Computed values

Formula; Symmetry; Case; Method; Theoretical band gap [eV]
In2O; -; 2D form, two layers, parallel, In over O; rev-vdW-DF2; 0.0
monoclinic PuULa2N6; P2_1/c, No. 14; -; DFT-HSE06; 1.9